First-principles data

PbAl2B2O7 (R32) by PBEsol => volume of the conventional unit cell (hexagonal axes, 36 atoms) 510.1 Å³, volume per atom 14.17 Å³
Ba4Sr4Ca5 (I4/m) by r2SCAN => volume of the conventional unit cell (Z = 2) 1407 Å³
Sr2NiCu3As4 (P-4m2) by r2SCAN => volume of the conventional unit cell 182.7 Å³, number of atoms in the cell 10
zircon-type LuVO4 by r2SCAN => volume of the conventional unit cell (Z = 4) 306.0 Å³, volume per atom 12.75 Å³
quadruple perovskite LaCu3Ru4O12 by PBEsol => volume of the conventional unit cell 408.8 Å³, number of atoms in the cell 40, volume per atom 10.22 Å³
titanite-type CaAlSiO4F by mBEEF => volume of the conventional unit cell (32 atoms) 349.6 Å³
SiO2 (Pna2_1) by non-SCC DFTB (tight binding) => volume of the conventional unit cell (Z = 4) 167.2 Å³, volume per atom 13.94 Å³
CrF2 (P4_2/mnm) by r2SCAN+U => volume of the conventional unit cell (6 atoms) 83.28 Å³, volume per atom 13.88 Å³
Sb2O(SO4)(TeO3) (P-1) by r2SCAN => volume of the conventional unit cell 369.4 Å³, number of atoms in the cell 24, volume per atom 15.39 Å³
TaRhCu3Ni (R3m) by PBEsol => volume of the conventional unit cell (hexagonal axes, 18 atoms) 220.8 Å³, volume per atom 12.26 Å³
AlTaO4 (Pbcn) by PBE => volume of the conventional unit cell (24 atoms) 247.0 Å³
hcp V (P63/mmc) by PBEsol => volume of the conventional unit cell 26.64 Å³, number of atoms in the cell 2
Pb5Zn2Se3Te4 (Imm2) by r2SCAN => volume of the conventional unit cell (28 atoms) 843.7 Å³
K2Mg(CO3)2 (R-3m) by vdW-DF-cx => volume of the conventional unit cell (hexagonal axes, Z = 3) 397.7 Å³, volume per atom 12.05 Å³
Ti3Co2IrAl6 (Cmmm) by PBEsol (remark: doubtful: it relaxed to a cell whose proportions differ from the given one's by over 8%) => volume of the conventional unit cell (Z = 2) 334.4 Å³
Sc3Pt4Al4 (Immm) by PBE => volume of the conventional unit cell (Z = 2) 390.5 Å³, volume per atom 17.75 Å³
Fe7BC2 (Cmc2_1) by PBE => volume of the conventional unit cell 366.8 Å³, number of atoms in the cell 40
TaNiGe2 (I4/mmm) by rev-vdW-DF2 => volume of the conventional unit cell 119.0 Å³, number of atoms in the cell 8
HfZr2Ag (P4/mmm) by PBEsol => volume of the conventional unit cell 82.48 Å³, number of atoms in the cell 4
monoclinic MoO2 (P21/c) by PBE => volume of the conventional unit cell (Z = 4) 133.9 Å³
CoSn(BO3)2 (R-3) by r2SCAN+U => volume of the conventional unit cell (hexagonal axes) 289.5 Å³, number of atoms in the cell 30
WMo2Ga8 (C2/m) by r2SCAN => volume of the conventional unit cell 330.7 Å³, number of atoms in the cell 22
La3Pt3Ge (P-1) by r2SCAN => volume of the conventional unit cell (14 atoms) 336.1 Å³
K2Pd3S4 (Fmmm) by r2SCAN => volume of the conventional unit cell (36 atoms) 847.8 Å³, volume per atom 23.55 Å³
CrNbWN3 (P3m1) by r2SCAN (remark: not the ground state; doubtful) => volume of the conventional unit cell 58.60 Å³, number of atoms in the cell 6
FePtSi2 (P2_1) by PET-OMat-S (machine-learned potential) => volume of the conventional unit cell (Z = 2) 101.2 Å³
LaZrCu2 (P4/mmm) by r2SCAN => volume of the conventional unit cell (Z = 1) 81.64 Å³
Cd2Zn2SeTe3 (Pmm2) by Stillinger-Weber (force field) => volume of the conventional unit cell (8 atoms) 235.7 Å³
Mn2Ni4SnGe (R-3m) by r2SCAN => volume of the conventional unit cell (hexagonal axes) 307.9 Å³, number of formula units Z 3, volume per atom 12.83 Å³
NaB2F7 (C2/c) by PBE => volume of the conventional unit cell (40 atoms) 614.4 Å³
MgP2O6 (C2/c) by PBE => volume of the conventional unit cell 424.4 Å³, number of atoms in the cell 36, volume per atom 11.79 Å³
Na2MgH4 (I4/mmm) by r2SCAN => volume of the conventional unit cell 171.2 Å³, number of atoms in the cell 14